Simulation summary

Task: estimate the DFT-r2SCAN result for Cs₂GeF₄ [P2₁/m].
Answer: average Bader volume of Cs 37.6 Å³, average Bader volume of Ge 25.4 Å³ and average Bader volume of F 18.0 Å³

Q: What does r2SCAN+rVV10 give for a-In₂O₃–ZnO–Ga₂O₃–SiO₂ (52.4 mol% In₂O₃, 29 mol% ZnO, 8.9 mol% Ga₂O₃, 9.7 mol% SiO₂) (remark: a learned potential made the glass; this method failed its lab check; its conductivities tend to be low)?
A: The AF thermal conductivity at 600 K is 0.874 W/mK.